Simulation summary

Q: What does r2SCAN+rVV10 give for monolayer InSe on NbS2?
A: The unrelaxed work of adhesion is 0.259 J m-2, the equilibrium interlayer distance d_eq is 3.27 Å, the contact work function is 6.29 eV and the sheet-induced vacuum level shift is -0.422 eV.

Q: What does r2SCAN+rVV10 give for AuIn₂(111)/single-layer Sb₂Te₃?
A: The unrelaxed work of adhesion is 0.480 J m-2, the equilibrium interlayer distance d_eq is 2.757 Å, the contact work function is 4.133 eV and the sheet-induced vacuum level shift is 0.144 eV.